double perovskite Ba2MoNiO6 [Fm-3m]
functional: HSE06 with independent particles, at long wavelengths
long-wave birefringence by independent particles on HSE06's bands: 0.005
long-wave refractive index by independent particles on HSE06's bands: 2.25

Ba3O21Ta2Ti6 [P63/mcm]
functional: DFT-r2SCAN
density: 5.64 g/cm³
energy above competing phases: 64 meV/atom
cohesive energy: 6.62 eV/atom
states at Fermi level: 0.30 per eV per atom

HgIn4P4S [R3m]
functional: AMSET without the carriers' screening of phonons (r²SCAN's bands fitted to HSE06's, with spin-orbit coupling)
share of polar phonons in the pure crystal's scattering of holes at 600 K: 95 %
ratio of the best axis's peak power factor with holes at 600 K by AMSET to the worst axis's at that doping: 1.2
peak power factor with holes at 600 K by AMSET along the best axis: 15.4 μW/(cm K²)
conductivity with 10¹⁹ holes per cm³ at 600 K by AMSET: 22 S/cm
mobility with 10¹⁹ holes per cm³ at 600 K by AMSET: 14 cm²/(V s)

La8O8SeTe3 [P4/mmm]
functional: DFT-r2SCAN
distance to the next valence band: 0.00 eV

CdClO2P [P21/m]
functional: r²SCAN+D4
lowest optical phonon at the zone centre (negative if imaginary): -444.3 cm⁻¹
mean electronic relative permittivity: 3.956
long-wavelength refractive index (mean over directions): 1.989

BaSrAl4O8 [P-31m]
functional: WC
hole mass (harmonic mean over directions): 2.222 m_e

Hf4Mo [R-3m], keeping the Ta4Mo lattice
functional: DFT-PBEsol
bulk modulus: 206 GPa

AgAu4Sc [C2/m]
functional: DFT-r2SCAN
plasma frequency: 5.18 eV
rms Fermi velocity: 6.77 ×10⁵ m/s
resistivity times mean free path: 13.2 ×10⁻¹⁶ Ω m²
lowest plasma frequency: 4.69 eV
highest plasma frequency: 5.53 eV
resistivity times mean free path along best axis: 11.8 ×10⁻¹⁶ Ω m²

Mn6OsTc [P-6m2], double counting: fixed, kelvin: 600
functional: PBEsol+DMFT at 600 K with a fixed double counting, paramagnetic
paramagnet's gap by DMFT: 0.0 eV
mass enhancement by DMFT: 1.50
electronic heat capacity coefficient γ by DMFT, per formula unit: 34.0 mJ/(mol K²)
paramagnet's largest lasting local moment along one axis by DMFT: 0.50 μB
largest instantaneous local moment along one axis by DMFT: 2.08 μB

BCl12Sc7 [R3], calculated at 300 K
functional: DFT-r2SCAN
lattice thermal conductivity (a): 2.0 W/(m K)
lattice thermal conductivity (b): 2.0 W/(m K)
lattice thermal conductivity (c): 2.4 W/(m K)

Au2MoNb2 [I4/mmm]
functional: DFT (LDA)
remark: doubtful: it includes the strain energy of another functional's geometry
formation energy: -0.17 eV/atom

AgZnZr4 [P4/mmm]
functional: DFT-r2SCAN
phonon-limited resistivity at 300 K: 60.8 μΩ cm

C11H9N3O2 [P21]
functional: r²SCAN+rVV10
nearest neighbours (H–N): 1.01 Å
nearest neighbours (C–H): 1.08 Å
nearest neighbours (C–O): 1.23 Å
nearest neighbours (N–N): 1.31 Å
nearest neighbours (C–N): 1.32 Å
nearest neighbours (C–C): 1.35 Å

O6TiV2 [C2/m]
functional: r²SCAN+U and HSE06
remark: has imaginary modes
electronic permittivity: 4.96
refractive index: 2.23
birefringence: 0.126
reflectance below the gap: 0.145
electronic polarisability: 15.3 Å³ per formula unit
highest polar longitudinal frequency: 1076 cm-1

Ag2CdS2Se2Sn [Fmm2]
functional: GW (G₀W₀@r²SCAN)
quasiparticle weight at valence top: 0.70
quasiparticle weight at conduction bottom: 0.72

Mn4Se8Y [R-3m]
functional: DFT-HSE06
theoretical gap of one spin: 2.10 eV